When Ba2HgSn in Fm-3m is calculated with r2SCAN, the shear modulus G is 18.8 GPa, the elastic modulus is 46.1 GPa, the Poisson ratio is 0.22, the calculated density is 6.55 g/cc, the inverse volume compressibility is 27.9 GPa and the universal anisotropy index A^U is 0.02.
When intermetallic BaSn in Cmcm, orthorhombic is calculated with r2SCAN, the shear modulus G is 18.0 GPa, the elastic modulus is 45.1 GPa, the Poisson ratio is 0.25, the calculated density is 5.32 g/cc, the inverse volume compressibility is 30.4 GPa and the universal anisotropy index A^U is 0.68.
When the zirconium copper oxide Zr6CuO in P-1, triclinic is calculated with r2SCAN, the shear modulus G is 54.1 GPa, the elastic modulus is 140 GPa, the Poisson ratio is 0.30, the calculated density is 6.77 g/cc, the inverse volume compressibility is 114 GPa and the universal anisotropy index A^U is 0.40.
When the calcium bismuth oxide CaBi2O5 in Pbca, orthorhombic is calculated with r2SCAN, the shear modulus G is 40 GPa and the elastic modulus is 104 GPa.
When intermetallic PdAu4Zn5 in P4/mmm, tetragonal is calculated with r2SCAN, the shear modulus G is 21.7 GPa, the elastic modulus is 62.0 GPa, the Poisson ratio is 0.43, the calculated density is 13.3 g/cc, the inverse volume compressibility is 140 GPa and the universal anisotropy index A^U is 17.
We ran r2SCAN on intermetallic LaIrZn2 in Cmcm, orthorhombic and found that its shear modulus G is 21.7 GPa, its elastic modulus is 59.6 GPa, its Poisson ratio is 0.37, its calculated density is 9.68 g/cc, its inverse volume compressibility is 70.8 GPa and its universal anisotropy index A^U is 6.2.
When intermetallic La7Ir3 in P6_3mc, hexagonal is calculated with r2SCAN, the shear modulus G is 16.1 GPa, the elastic modulus is 43.7 GPa, the Poisson ratio is 0.36, the calculated density is 8.70 g/cc, the inverse volume compressibility is 50.2 GPa and the universal anisotropy index A^U is 0.16.
When the calcium lanthanum copper oxide Ca2La2Cu3O8 in I4/mmm, tetragonal is calculated with r2SCAN+U, the shear modulus G is 74 GPa and the elastic modulus is 189 GPa.
When CO2 in R-3m is calculated with r2SCAN+rVV10, the shear modulus G is 6 GPa and the elastic modulus is 16 GPa. In the lab, CO2 (solid, Pa-3) shows a Young's modulus of 13.12 GPa (80 K).
We ran r2SCAN+rVV10 on intermetallic FeRh7Bi16 in P1, triclinic and found that its shear modulus G is 43 GPa and its elastic modulus is 111 GPa.
We ran r2SCAN+U on CrSb3(PO4)6 in R3 and found that its shear modulus G is 51 GPa and its elastic modulus is 125 GPa.
We ran r2SCAN+U on WP3O9 in Cc and found that its shear modulus G is 30.4 GPa, its elastic modulus is 76.2 GPa, its Poisson ratio is 0.25, its calculated density is 4.02 g/cc, its inverse volume compressibility is 49.4 GPa and its universal anisotropy index A^U is 1.1.
We ran r2SCAN on intermetallic Y3Pt4Ga2 in C2/m, monoclinic and found that its shear modulus G is 25.3 GPa, its elastic modulus is 71.0 GPa, its Poisson ratio is 0.40, its calculated density is 11 g/cc, its inverse volume compressibility is 113 GPa and its universal anisotropy index A^U is 1.6.
When the barium strontium arsenide BaSr2As in R-3m, rhombohedral is calculated with r2SCAN+rVV10, the shear modulus G is 6 GPa and the elastic modulus is 16 GPa.
When the yttrium palladium silicide Y2PdSi in Amm2, orthorhombic is calculated with r2SCAN, the shear modulus G is 39.3 GPa, the elastic modulus is 102 GPa, the Poisson ratio is 0.30, the calculated density is 5.75 g/cc, the inverse volume compressibility is 86.5 GPa and the universal anisotropy index A^U is 0.59.
We ran r2SCAN on intermetallic LiIr3 in Imm2, orthorhombic and found that its shear modulus G is 124 GPa, its elastic modulus is 323 GPa, its Poisson ratio is 0.30, its calculated density is 17.8 g/cc, its inverse volume compressibility is 266 GPa and its universal anisotropy index A^U is 0.44.
We ran r2SCAN on lanthanum dioxymonocyanamide (La2O2(CN2)) in P-3m1, trigonal and found that its shear modulus G is 19.4 GPa, its elastic modulus is 54.8 GPa, its Poisson ratio is 0.41, its calculated density is 4.99 g/cc, its inverse volume compressibility is 105 GPa and its universal anisotropy index A^U is 8.1.
We ran r2SCAN on Sc5BS4 in I4/m, tetragonal and found that its shear modulus G is 74.3 GPa, its elastic modulus is 179 GPa, its Poisson ratio is 0.21, its calculated density is 3.50 g/cc, its inverse volume compressibility is 102 GPa and its universal anisotropy index A^U is 0.24.
We ran r2SCAN on intermetallic Mn2Co3Al in Cmmm, orthorhombic and found that its shear modulus G is 124 GPa, its elastic modulus is 308 GPa, its Poisson ratio is 0.24, its calculated density is 7.62 g/cc, its inverse volume compressibility is 196 GPa and its universal anisotropy index A^U is 0.69.
We ran r2SCAN on FeCo2PtN in P4/mmm and found that its shear modulus G is 111 GPa, its elastic modulus is 286 GPa, its Poisson ratio is 0.29, its calculated density is 11.5 g/cc, its inverse volume compressibility is 231 GPa and its universal anisotropy index A^U is 0.15.
We ran r2SCAN on the zirconium tantalum carbide ZrTa2C2 in Immm, orthorhombic and found that its shear modulus G is 143 GPa and its elastic modulus is 352 GPa.
When Sn30Mo2Ge15Si15Sb2 in P1, triclinic is calculated with r2SCAN, the shear modulus G is 27 GPa and the elastic modulus is 70 GPa.
When ordered Ta0.5Nb0.5Pd in P4/mmm, tetragonal is calculated with r2SCAN, the shear modulus G is 72.7 GPa, the elastic modulus is 196 GPa, the Poisson ratio is 0.35, the calculated density is 12.6 g/cc, the inverse volume compressibility is 213 GPa and the universal anisotropy index A^U is 4.6.
We ran r2SCAN+rVV10 on TeF6 in Pnma and found that its shear modulus G is 9.3 GPa, its elastic modulus is 22.7 GPa, its Poisson ratio is 0.23, its calculated density is 4.17 g/cc, its inverse volume compressibility is 13.8 GPa and its universal anisotropy index A^U is 0.24. Experiment gives TeF6 (phase not stated) a density of 4.006 g/cm³ (82 K).